Computed values

| Formula | Space group | Case | Method | Remark | Result |
|---|---|---|---|---|---|
| GaPSeS3 | P1 | - | r2SCAN | - | average Bader volume of Ga 13.2 Å³; average Bader volume of P 11.6 Å³; average Bader volume of Se 31.6 Å³; average Bader volume of S 28.9 Å³ |
| TaV₄W | F-43m | - | r2SCAN | - | average QTAIM charge of Ta 0.52 e; average QTAIM charge of V 0.11 e; average QTAIM charge of W -0.97 e |
| NaFe₄N₄ | I4/m | double counting: fixed, bands: r2scan, kelvin: 600 | r²SCAN+DMFT at 600 K with a fixed double counting | - | magnetic-ion character at the poorer band edge in DMFT, set to 0 if gapless or if a wide band determines the gap 0.00 % |
| BaLaCoNbO₆ | P1 | - | r²SCAN+U | - | Néel temperature 14 K; magnetic transition temperature (MFA) 18 K; Θ_CW -21 K; bandwidth of spin-wave excitations 3.4 meV; speed of the fastest magnons 2.5 km/s; magnon velocity (minimum) 1.9 km/s |
| Ba₂Ge₅Si₃O₁₈ | P-6 | - | r2SCAN | - | shortest Si–O distance 1.61 angstrom; shortest Ge–O distance 1.73 angstrom; shortest Ba–O distance 2.74 angstrom |
| In0.5Ga0.5As0.5625P0.4375/In0.3125Al0.0625Ga0.625As on InP(001) | - | - | HSE06+SOC | - | barrier height for electrons going from In₀.₅Ga₀.₅As₀.₅₆₂₅P₀.₄₃₇₅ to In₀.₃₁₂₅Al₀.₀₆₂₅Ga₀.₆₂₅As -0.133 eV; barrier height for holes going from In₀.₅Ga₀.₅As₀.₅₆₂₅P₀.₄₃₇₅ to In₀.₃₁₂₅Al₀.₀₆₂₅Ga₀.₆₂₅As -0.138 eV; calculated energy gap of In₀.₅Ga₀.₅As₀.₅₆₂₅P₀.₄₃₇₅ 0.983 eV; calculated energy gap of In₀.₃₁₂₅Al₀.₀₆₂₅Ga₀.₆₂₅As 0.711 eV |
| YPt6Al | P4/mmm | - | r2SCAN | - | free-carrier plasma energy without interband screening 4.28 eV; minimum unscreened plasma energy over polarizations 4.02 eV; solar absorptance at zero transmittance 42 %; T_vis of a 10 nm film 16 %; width of the hyperbolic region 0.00 eV; mean interband ε″ (800–2500 nm) 31 |
| Au₂AgIn₂Sn | P-4m2 | -1.5% biaxial strain parallel to (001) | r²SCAN+SOC | - | mean density of states in a window of roughly ±0.2 eV centred on E_F 0.345 states/eV per atom; average in-plane stress (tensile positive) -0.647 GPa |
| USnN | P4/nmm | - | r2SCAN | - | N_6d(E_F) of U in states/(eV·U atom) 0.18; N_5f(E_F) of U in states/(eV·U atom) 1.08; N_5s(E_F) of Sn in states/(eV·Sn atom) 0.038; N_5p(E_F) of Sn in states/(eV·Sn atom) 0.28; N_2p(E_F) of N in states/(eV·N atom) 0.019 |
| ordered Zr₀.₅Ti₀.₅B₂ | Immm | - | RPA@r²SCAN | - | formation energy per atom -1.02 eV atom⁻¹ |
| VFe₁₄Co | Cmmm | - | r2SCAN | - | total magnetic moment per atom 2.21 μB/atom |
| ZnSe₁₋ₓTeₓ (x = 0.25)/indium phosphide interface, (110) orientation, at the in-plane lattice constant of InP | - | - | HSE06+SOC | this method failed a lab check: barrier for electrons | barrier height for electrons going from ZnSe₀.₇₅Te₀.₂₅ to InP -0.270 eV |
| La3Mg4 | I4/mmm | - | r2SCAN | - | average Bader volume of La 33.9 Å³; average Bader volume of Mg 26.0 Å³ |
| Co4Ir5 | Immm | (010) surface, ending in Co2Ir over 3 Ir | r2SCAN | - | half the trace of the surface stress tensor (tensile positive) 1.1 N/m |
| C₅H₂Cl₂N₄ | P2₁2₁2₁ | - | r²SCAN+rVV10 | - | electron m* (∥ a) 1.5 m0; electron mass parallel to the b-axis 5.3 m0 |
| CsTe₄ | P2₁/c | neutral Te interstitial (Teᵢ), 40-atom cell, Cs-rich growth conditions | HSE06 | doubtful: it includes the strain energy of another functional's geometry | defect formation enthalpy ΔH_f 1.51 eV |
| K₇Pt₄(CN)₁₆·6H₂O | P-1 | - | r²SCAN+rVV10 | - | O 2p orbital occupancy per atom 5.0; occupied O 2p band centre relative to E_F -4.45 eV; N 2p orbital occupancy per atom 3.6; occupied N 2p band centre relative to E_F -3.56 eV; H 1s orbital occupancy per atom 0.4; occupied H 1s band centre relative to E_F -7.67 eV |
| Fe₄NiPt₂ | I4/mmm | - | r2SCAN | - | formation energy per atom -0.18 eV atom⁻¹ |
| Y2RhAl3 | P63/mmc | - | r2SCAN | - | Y 4d orbital occupancy per atom 2.1; occupied Y 4d band centre relative to E_F -2.28 eV; Rh 4d orbital occupancy per atom 8.4; occupied Rh 4d band centre relative to E_F -2.78 eV; Al 3p orbital occupancy per atom 2.3; occupied Al 3p band centre relative to E_F -3.02 eV |
| AgCuS (silver copper sulfide) | Cmcm | n-type carriers | r²SCAN+SOC | The undoped crystal's own electrons and holes change the coefficient by 10 μV/K or more up to 10¹⁹ per cm³ at 600 K and up to 10¹⁹ at 900 K, and the second set's often at heavier doping and lower temperature too. Those values hang on the gap, and on giving electrons and holes the same relaxation time. r2SCAN usually makes a gap too narrow. HSE06 gives these bands a gap of 1.03 eV | Seebeck coefficient at 300 K and a carrier concentration of 1e+18 cm⁻³ -525 uV/K; Seebeck coefficient at 300 K and a carrier concentration of 1e+19 cm⁻³ -333 uV/K; Seebeck coefficient at 300 K and a carrier concentration of 1e+20 cm⁻³ -174 uV/K; Seebeck coefficient at 300 K and a carrier concentration of 1e+21 cm⁻³ -59 uV/K |
| BePtF₆ | R-3 | - | HSE06 | - | calculated bandgap energy 4.47 eV |
| CsGdS₂ | R-3m | - | HSE06 | - | calculated bandgap energy 2.84 eV |
| UPd₅Al₂ | I4/mmm | - | r2SCAN | - | rigidity modulus 52.1 GPa; modulus of elasticity in tension 140 GPa; transverse contraction ratio 0.34; crystal density 10.6 g/cm3; bulk modulus (K) 149 GPa; Ranganathan–Ostoja-Starzewski anisotropy index 0.17 |
| Y₃N₂ | R-3m | - | r²SCAN+rVV10 | - | barrier height for layer gliding 3.57 meV/Å^2; interlayer slip barrier (harder-to-shear interface if there are two) 3.57 meV/Å^2 |